Calculated properties

rhombohedral Ca2In3MnS8 (R-3m, #166) was studied in PBEsol, where its cell volume V (hexagonal axes, Z = 3) equals 981.3 Å³. Cs2CeInI6 (Fm-3m) was studied in r²SCAN+U, where its cell volume V equals 2138 Å³ and its number of formula units Z equals 4. orthorhombic Ag2SbSeTe2 (Cmc2_1, #36) was studied in PET-OMat-S (machine-learned potential), where its cell volume V (Z = 4) equals 790.1 Å³ and its volume per atom equals 32.92 Å³. Within SevenNet-0+D3(BJ) (machine-learned potential), wolframite-type NbO4Sc is found to have a cell volume V of 142.1 Å³ and a number of formula units Z of 2. Within PET-MAD-S 1.6+D3(BJ) (machine-learned potential), rhombohedral F6GeSr (R-3m, #166) is found to have a cell volume V (hexagonal axes, Z = 3) of 294.6 Å³. Within MACE-MPA-0 (machine-learned potential), hexagonal AlCW2 (P6_3/mmc, #194) is found to have a cell volume V (8 atoms) of 105.9 Å³. Within PBEsol, trigonal CaCl6LaNa (P312, #149) is found to have a cell volume V (Z = 1) of 252.0 Å³ and a volume per atom of 28.00 Å³. tetragonal LiO2Sc (I4_1/amd, #141) was studied in r²SCAN, where its cell volume V (16 atoms) equals 162.7 Å³ and its volume per atom equals 10.17 Å³. Sc2WN4 (Fddd) was studied in r²SCAN, where its cell volume V (Z = 8) equals 724.5 Å³. orthorhombic Ni5Rh6Zn (Immm, #71) was studied in r²SCAN, where its cell volume V (24 atoms) equals 303.4 Å³ and its volume per atom equals 12.64 Å³. trigonal AlGaN2 (P3m1, #156) was studied in RPBE, where its cell volume V equals 45.54 Å³, its number of formula units Z equals 1 and its volume per atom equals 11.39 Å³. CsCl-type LaZn (Pm-3m) was studied in r²SCAN, where its cell volume V (2 atoms) equals 52.88 Å³ and its volume per atom equals 26.44 Å³. simple cubic Sb was studied in PBE, where its cell volume V (1 atom) equals 30.26 Å³. monoclinic CdInNaS3 (Cm, #8) was studied in r²SCAN, where its cell volume V equals 316.5 Å³, its number of formula units Z equals 2 and its volume per atom equals 26.38 Å³. Ca5As4P4 (C2/m) was studied in r²SCAN+D3(BJ), where its cell volume V (26 atoms) equals 607.1 Å³. Within r²SCAN, Hf3PbB5 (R-3m) is found to have a cell volume V (hexagonal axes, 54 atoms) of 682.0 Å³. monoclinic Al2O7Si2 (C2/m, #12) was studied in MACE-MPA-0 (machine-learned potential), where its cell volume V (Z = 2) equals 221.9 Å³. cubic Mn3Pt (Pm-3m, #221) was studied in AM05, where its cell volume V (4 atoms) equals 45.94 Å³ and its volume per atom equals 11.48 Å³. Within r²SCAN, monoclinic Li4S4Sn (C2/c, #15) is found to have a cell volume V (Z = 4) of 691.9 Å³. orthorhombic AuBr3Cs2Rb2 (Cmmm, #65) was studied in PBEsol, where its cell volume V (Z = 2) equals 693.9 Å³ and its volume per atom equals 43.37 Å³. Within PET-OMat-S (machine-learned potential), triclinic Ga2Sb2SeTe5 (P1, #1) is found to have a cell volume V of 347.7 Å³ and a number of atoms in the cell of 10. Within PBEsol, In2AsSb (Aem2) is found to have a cell volume V of 1002 Å³ and a number of atoms in the cell of 32. Within SevenNet-0 (machine-learned potential), vacancy-ordered double perovskite Cs2HfI6 is found to have a cell volume V of 1725 Å³ and a number of formula units Z of 4. Within PBEsol, tetragonal Ag3Ti4 (I4/mmm, #139) is found to have a cell volume V of 232.3 Å³ and a number of formula units Z of 2. cubic BiNbRh (F-43m, #216) was studied in r²SCAN, where its cell volume V equals 251.3 Å³ and its number of atoms in the cell equals 12. Sr3FeN3 (P21/c) was studied in r²SCAN, where its cell volume V equals 506.5 Å³ and its number of formula units Z equals 4. triclinic GeS4Se4Si3 (P1, #1) was studied in r²SCAN, where its cell volume V equals 299.1 Å³, its number of atoms in the cell equals 12 and its volume per atom equals 24.92 Å³. normal spinel Mg2O4Sn was studied in MACE-MPA-0 (machine-learned potential), where its cell volume V equals 650.8 Å³, its number of atoms in the cell equals 56 and its volume per atom equals 11.62 Å³. Within r²SCAN, triclinic Al3Li7O8 (P-1, #2) is found to have a cell volume V of 338.8 Å³, a number of atoms in the cell of 36 and a volume per atom of 9.410 Å³. Within HSE06, hexagonal Cl3LiPb3Se4Si (P6_3, #173) is found to have a cell volume V (24 atoms) of 662.6 Å³. Within r²SCAN+D3(BJ), TiWS3Se (R3m) is found to have a cell volume V (hexagonal axes, 18 atoms) of 342.7 Å³. tetragonal Al2CuPt3 (P4/mmm, #123) was studied in MACE-MPA-0 (machine-learned potential), where its cell volume V (Z = 1) equals 85.62 Å³.